DFT results

formula  symmetry  method  result
CuInHfS3  P21/m  r2SCAN  me* along b 0.46 m_0; mn* at 5° to the bc-plane normal 0.82 m_0; electron effective mass at 5° from the c axis 3.5 m_0
TaNbPt2Au8  C2/m  HISS  calculated band gap 0.00 eV